Task: estimate the OFR2 result for chalcopyrite AgAlS2.
Answer: cell volume V (16 atoms) 333.1 Å³

Task: estimate the r²SCAN result for YbBPO5 in P3_221, no. 154.
Answer: unit-cell volume 259.4 Å³ and number of atoms in the cell 24

Q: What does r²SCAN give for PaPuZr2N4 in P2/m, no. 10?
A: The cell volume (8 atoms) is 107.7 Å³.

Q: What does r2SCAN+rVV10 give for Cs6OBr3 in R-3c, no. 167?
A: The cell volume V (hexagonal axes) is 2701 Å³ and the number of atoms in the cell is 60.

Task: estimate the PBEsol result for Pb2SnZnS4 in Pm.
Answer: unit cell volume 215.3 Å³ and number of atoms in the cell 8

Task: estimate the r2SCAN+D3(BJ) result for TaI3Br in C2/m, no. 12.
Answer: unit-cell volume (20 atoms) 693.5 Å³ and volume per atom 34.67 Å³

Task: estimate the PET-OMAD-S (machine-learned potential) result for hcp K.
Answer: unit cell volume 142.0 Å³ and number of atoms in the cell 2

Q: What does r2SCAN+rVV10 give for ZrSbAs in P4/nmm, no. 129?
A: The unit-cell volume is 128.1 Å³ and the number of formula units Z is 2.

Q: What does r²SCAN give for Cs4Au2BiP in Amm2, no. 38?
A: The cell volume V is 641.1 Å³ and the number of atoms in the cell is 16.

Task: estimate the r2SCAN+D4 result for GaInAsSb in P3m1, no. 156.
Answer: cell volume 340.7 Å³ and number of formula units Z 3

Q: What does PET-OMat-S+D3(BJ) (machine-learned potential) give for InGaSe2 in P6_3mc, no. 186?
A: The cell volume V is 215.7 Å³, the number of formula units Z is 2 and the volume per atom is 26.96 Å³.

Q: What does PBEsol give for MgLi6Zn in P4/mmm, no. 123?
A: The unit cell volume is 142.2 Å³ and the number of formula units Z is 1.

Task: estimate the N12 result for Al3As2P in Imm2, no. 44.
Answer: unit cell volume 256.5 Å³, number of formula units Z 2 and volume per atom 21.38 Å³

Task: estimate the r²SCAN result for SrAg2GeSe2S2 in C2, no. 5.
Answer: unit cell volume (16 atoms) 387.4 Å³ and volume per atom 24.21 Å³

Q: What does r²SCAN give for Zr4Ti4Ag3Au in I4mm?
A: The volume of the unit cell is 458.3 Å³, the number of atoms in the cell is 24 and the volume per atom is 19.10 Å³.

Task: estimate the mBEEF result for MgScIrRh in F-43m, no. 216.
Answer: volume of the unit cell 248.5 Å³ and number of formula units Z 4